At the PET-OMAD-S (machine-learned potential) level, Sn₄PbSe₅ (I4/m) shows a unit-cell volume of 534.3 Å³ and a number of atoms in the cell of 20. According to r²SCAN+rVV10, CuCd2InS4 (I-42m) has a unit-cell volume of 366.6 Å³ and a number of formula units Z of 2. According to PBE+U, Sr₂Mn₂Zn₅F₁₈ (P1̄) has a unit-cell volume (Z = 1) of 363.7 Å³ and a volume per atom of 13.47 Å³. According to mBEEF, Ta₃Au (P4/mmm) has a unit-cell volume of 68.56 Å³ and a number of formula units Z of 1. At the r²SCAN level, Pt5AgAs (P4/mmm) shows a unit-cell volume (Z = 1) of 113.3 Å³ and a volume per atom of 16.18 Å³. At the r²SCAN level, ZrNbGe (I4/mmm) shows a unit-cell volume (12 atoms) of 223.4 Å³. According to r²SCAN, SrZnOTe (P6₃mc) has a unit-cell volume (Z = 2) of 187.7 Å³ and a volume per atom of 23.46 Å³. According to PBEsol, Mo2IrGe2 (P4/mbm) has a unit-cell volume of 149.6 Å³, a number of atoms in the cell of 10 and a volume per atom of 14.96 Å³. According to r²SCAN+U, FePO₄ (iron phosphate) (C222₁) has a unit-cell volume (Z = 4) of 370.6 Å³. At the r²SCAN level, LaRhAu₂ (I4/mmm) shows a unit-cell volume (Z = 2) of 158.5 Å³. According to PET-OMat-S (machine-learned potential), SrCu4As2 (R-3m) has a unit-cell volume (hexagonal axes, 21 atoms) of 360.2 Å³. At the LDA level, Ge₃SiO₈ (P2/m) shows a unit-cell volume of 106.3 Å³ and a number of formula units Z of 1. According to r²SCAN, Mg₃La₃Zn₂Al (P6̄2m) has a unit-cell volume (Z = 1) of 231.5 Å³. At the r²SCAN+rVV10 level, K2ThI6 (P-31m) shows a unit-cell volume (9 atoms) of 431.3 Å³ and a volume per atom of 47.92 Å³. According to RPBE, BaSrZr2O6 (Pmm2) has a unit-cell volume of 152.3 Å³ and a number of formula units Z of 1. According to r²SCAN+rVV10, Ag₂PbMgS₄ (I4̄) has a unit-cell volume (Z = 2) of 388.2 Å³. At the r²SCAN+rVV10 level, NaNbCl₆ (sodium hexachloroniobate) (P312) shows a unit-cell volume of 203.6 Å³ and a number of formula units Z of 1. According to PBEsol, MgY₂Zn (P4/mmm) has a unit-cell volume of 96.86 Å³ and a number of formula units Z of 1. At the MS-PBEl level, SnGeTe (P4/nmm) shows a unit-cell volume of 157.9 Å³ and a number of formula units Z of 2. According to PBE+D3(BJ), HfZrS₄ (P2₁/m) has a unit-cell volume of 259.8 Å³ and a number of formula units Z of 2. According to r²SCAN-L, NbH (niobium monohydride) (Cccm) has a unit-cell volume of 83.24 Å³ and a number of atoms in the cell of 8. According to PBEsol, MnFePtAl (F4̄3m) has a unit-cell volume (Z = 4) of 203.0 Å³. According to r²SCAN, ScIrSi₂ (Pnma) has a unit-cell volume (16 atoms) of 243.5 Å³. According to r²SCAN, HfCuSn (P6₃/mmc) has a unit-cell volume (Z = 2) of 108.8 Å³ and a volume per atom of 18.13 Å³.